{"compound": "hexagonal CdS", "system": "+2% uniaxial strain along [0001], other dimensions held", "experiment": "unstrained CdS (P63mc): band gap 2.45 eV (298 K)", "method": "DFT-LDA", "calculated minimum direct energy gap [eV]": 0.815}
{"compound": "tetragonal Ag1 In2 Li1 S4", "space_group": "I-42m", "method": "r²SCAN", "minimum Li–S interatomic distance [Å]": 2.42, "minimum In–S interatomic distance [Å]": 2.48, "minimum Ag–S interatomic distance [Å]": 2.55}